Calculated properties

We ran rMS-RPBEl on Ti2Pt2Au2InAl [P-4m2, #115] and found that its formation energy per atom is -0.7 eV per atom. When Ti2NbP [Pnma, #62] is calculated with r2SCAN, the formation energy per atom is -0.9 eV per atom. We ran r²SCAN+rVV10 on LuMg2H7 [C2221, #20] (spin polarisation off) and found that its formation energy per atom is -0.3 eV per atom. When Ru4Cu2NiAl7 [C2/m, #12] is calculated with HSE06 (remark: doubtful: it includes the strain energy of another functional's geometry), the formation energy per atom is -0.7 eV per atom.